- La₃Pt₄Ge₂ (lanthanum platinum germanide) (C2/m): DFT (r2SCAN) elastic constant C46 -4.4 GPa
- MgCoP2O7 (P-1): r2SCAN+U elastic constant C44 49.6 GPa, elastic constant C55 73.1 GPa, elastic constant C66 74.9 GPa, elastic constant C14 4.4 GPa, elastic constant C15 25.2 GPa, elastic constant C16 -5.5 GPa
- AsGe₂La₆Se₃ (C2/m): r2SCAN+rVV10 elastic constant C46 -8.7 GPa
- intermetallic ZrRh₂Cu (P4/mmm): DFT (r2SCAN) elastic constant C11 284 GPa, elastic constant C12 144 GPa, elastic constant C13 164 GPa, elastic constant C33 285 GPa, elastic constant C44 103 GPa, elastic constant C66 115 GPa
- RhIr₂Te₆ (rhodium iridium telluride) (C2/m): DFT (r2SCAN) elastic constant C44 44.8 GPa, elastic constant C55 66.3 GPa, elastic constant C66 45.6 GPa, elastic constant C15 -15.8 GPa, elastic constant C25 3.4 GPa, elastic constant C35 -17.3 GPa
- HfMoAs₄ (hafnium molybdenum arsenide) (Cm): DFT (r2SCAN) elastic constant C44 111 GPa, elastic constant C55 82.2 GPa, elastic constant C66 80.4 GPa, elastic constant C15 1.5 GPa, elastic constant C25 14.2 GPa, elastic constant C35 -8.5 GPa
- intermetallic Y₃Pd₇Ga₄ (C2/m): DFT (r2SCAN) elastic constant C44 62.8 GPa, elastic constant C55 41.4 GPa, elastic constant C66 54.3 GPa, elastic constant C15 -10.9 GPa, elastic constant C25 1.4 GPa, elastic constant C35 10.8 GPa
- Mg2Ga8Al (P4/mmm): DFT (r2SCAN) elastic constant C11 95.5 GPa, elastic constant C12 32.5 GPa, elastic constant C13 49.1 GPa, elastic constant C33 82.9 GPa, elastic constant C44 10.2 GPa, elastic constant C66 17.5 GPa
- intermetallic Hf₂MnRh (P4/mmm): DFT (r2SCAN) elastic constant C11 332 GPa, elastic constant C12 116 GPa, elastic constant C13 109 GPa, elastic constant C33 343 GPa, elastic constant C44 72.9 GPa, elastic constant C66 73.4 GPa
- FeCoB₂ (iron cobalt boride) (Pmn2₁): DFT (r2SCAN) elastic constant C44 128 GPa, elastic constant C55 205 GPa, elastic constant C66 181 GPa
- Sr2ZnSbAs (Cmc21): r2SCAN+rVV10 and r2SCAN elastic constant C44 23.3 GPa, elastic constant C55 28.2 GPa, elastic constant C66 33.1 GPa
- Y2Pt4Al3Ge (P-4m2): DFT (r2SCAN) elastic constant C11 198 GPa, elastic constant C12 99.7 GPa, elastic constant C13 127 GPa, elastic constant C33 198 GPa, elastic constant C44 61.6 GPa, elastic constant C66 42.9 GPa
- Ga₂O₃ (gallium oxide) (R3̄): DFT (r2SCAN) elastic constant C15 12.8 GPa
- CsBa(CO3)F (P-6m2): DFT (r2SCAN) elastic constant C11 71.6 GPa, elastic constant C12 34.2 GPa, elastic constant C13 20.4 GPa, elastic constant C33 77.2 GPa, elastic constant C44 11.3 GPa
- C₄H₁₀N₈NiS₂ (C2/c): r2SCAN+rVV10 elastic constant C11 78.2 GPa, elastic constant C12 10.9 GPa, elastic constant C13 22.7 GPa, elastic constant C22 62.5 GPa, elastic constant C23 13.5 GPa, elastic constant C33 27.2 GPa
- BaFS₂Sc (P4/mmm): DFT (r2SCAN) elastic constant C11 148 GPa, elastic constant C12 41.3 GPa, elastic constant C13 34.7 GPa, elastic constant C33 165 GPa, elastic constant C44 42.3 GPa, elastic constant C66 43.0 GPa
- ScZr2PdCu2Al3 (Amm2): DFT (r2SCAN) elastic constant C44 62.1 GPa, elastic constant C55 90.3 GPa, elastic constant C66 90.7 GPa
- TiPt3Zn2 (P4/mmm): DFT (r2SCAN) elastic constant C11 328 GPa, elastic constant C12 113 GPa, elastic constant C13 164 GPa, elastic constant C33 254 GPa, elastic constant C44 97.7 GPa, elastic constant C66 64.2 GPa
- AsCoS (Pca2₁): DFT (r2SCAN) elastic constant C44 103 GPa, elastic constant C55 101 GPa, elastic constant C66 104 GPa
- C₂F₅LaN₄Sr₃ (Cm): DFT (r2SCAN) elastic constant C11 131 GPa, elastic constant C12 53.1 GPa, elastic constant C13 49.8 GPa, elastic constant C22 139 GPa, elastic constant C23 75.0 GPa, elastic constant C33 124 GPa
- intermetallic BaSrCa₂In₂ (P3̄m1): DFT (r2SCAN) elastic constant C11 51.0 GPa, elastic constant C12 20.5 GPa, elastic constant C13 11.3 GPa, elastic constant C33 18.1 GPa, elastic constant C44 11.9 GPa, elastic constant C14 -0.6 GPa
- intermetallic Rh₆Ga₅Al (Immm): DFT (r2SCAN) elastic constant C11 327 GPa, elastic constant C12 168 GPa, elastic constant C13 145 GPa, elastic constant C22 291 GPa, elastic constant C23 168 GPa, elastic constant C33 327 GPa
- Ca₂ZnN₂ (calcium zinc nitride) (C2/m): DFT (r2SCAN) elastic constant C46 4.4 GPa
- Li₆Zr₂O₇ (lithium zirconium oxide) (C2/c): DFT (r2SCAN) elastic constant C11 227 GPa, elastic constant C12 71.2 GPa, elastic constant C13 60.8 GPa, elastic constant C22 224 GPa, elastic constant C23 61.1 GPa, elastic constant C33 220 GPa